Computed values

| Formula | Space group | Theory | Modulus of rigidity [GPa] | Young's modulus E [GPa] | Poisson ratio (ν) | D_calc [g/cm3] | Modulus of hydrostatic compression [GPa] | Universal anisotropy index (5G_V/GR + KV/KR − 6) |
|---|---|---|---|---|---|---|---|---|
| As2O8Sr3 | R-3m, rhombohedral | DFT-r2SCAN | 44.3 | 115 | 0.29 | 4.96 | 90.4 | 0.28 |